CsKPtBi2 [Pmma] by r2SCAN+rVV10 -> cell volume (10 atoms) 369.2 Å³
Mg2GeSiO6 [Cc] by rigid-ion Morse (force field) -> volume of the unit cell (40 atoms) 465.6 Å³
Mo3Ga2Cs3Te7 [C2/m] by r2SCAN+rVV10 -> unit cell volume (Z = 4) 2084 Å³
antifluorite lithium sulphide [Fm-3m] by LDA -> unit cell volume (12 atoms) 172.7 Å³
MnS [Fm-3m] by PBEsol (remark: not the ground state) -> cell volume V (Z = 4) 121.3 Å³
r-BN [R3m] by r²SCAN -> cell volume V (hexagonal axes) 55.80 Å³, number of atoms in the cell 6, volume per atom 9.300 Å³
RhLaSiP [P4/nmm] by PBEsol -> conventional cell volume (Z = 2) 154.8 Å³, volume per atom 19.35 Å³
RuLa2Ge [Amm2] by PBE -> volume of the unit cell (Z = 2) 203.7 Å³
AlMnSi [I4/mmm] by HSE06 -> volume of the conventional unit cell 158.6 Å³, number of atoms in the cell 12
NaFeO2 (sodium ferrite) [I-42d] by r2SCAN+U -> unit-cell volume (16 atoms) 215.0 Å³
RbNa5As2 [Immm] by HSEsol -> volume of the unit cell 501.1 Å³, number of atoms in the cell 16, volume per atom 31.32 Å³
In4N3Sb [Pmm2] by LDA -> unit-cell volume 150.0 Å³, number of formula units Z 1